## Sr2BiGaO6 (P21/c)
DFT-r2SCAN results
magnitude of CQ(Bi): 23.2 MHz
max. NQR freq. (Bi): 3.86 MHz
electric field gradient Vzz at Ga: 0.35 ×10²¹ V/m²
η of the EFG at Ga: 0.24
magnitude of CQ(Ga): 1.43 MHz
max. NQR freq. (Ga): 0.723 MHz

## BaZnGe (P63/mmc), under biaxial strain of +0.8% in the (0001) plane
DFT-r2SCAN results
density of states N(E) averaged over approximately EF ± 0.2 eV: 0.170 states/eV per atom
E_strained − E_unstrained: 0.963 meV per atom
⟨σ∥⟩ (tension positive): 0.759 GPa